Calculated properties

P-3m1 HfS2(0001) on P42/mmc PtS(100) by r2SCAN+rVV10 => work of separation 0.919 J/m^2, minimum interfacial distance 2.39 Å, dipole potential step across the interface 0.399 eV
AcH2(111) on a hexagonal CdSe(10-10) substrate by r2SCAN+rVV10 (remark: this method failed a lab check: work of separation) => work of separation 1.31 J/m^2
Zr3GeO8(001) on a ferroelectric orthorhombic HfO2(100) substrate by r2SCAN+rVV10 => work of separation 3.42 J/m^2, minimum interfacial distance 2.14 Å, dipole potential step across the interface -0.20 eV
YNi2(111) on a Cu(100) substrate, fit 4 by r2SCAN+rVV10 => work of separation 3.07 J/m^2, minimum interfacial distance 2.40 Å, contact potential difference -0.887 eV
CaTe(100) on a CaMg2Bi2(01-11) substrate, fit 3 by r2SCAN+rVV10 => work of separation 0.334 J/m^2, minimum interfacial distance 2.87 Å, dipole potential step across the interface -1.08 eV
Ni(111) on Si-ended La2SiO5(010) (X1 oxyorthosilicate structure) by r2SCAN+rVV10 (remark: this method failed a lab check: a work of adhesion's change between two substrates) => work of separation 1.09 J/m^2, W_adh (upper limit 2 × metal surface energy) 1.09 J/m^2, Young contact angle θ_Y 124 °
Ag(110) on a GaF3(10-14) substrate by r2SCAN+rVV10 (remark: this method failed a lab check: work of separation) => work of separation 0.444 J/m^2
GeS(100) on a Ba3As14(001) substrate by r2SCAN+rVV10 => work of separation 0.204 J/m^2, minimum interfacial distance 3.38 Å, dipole potential step across the interface 0.234 eV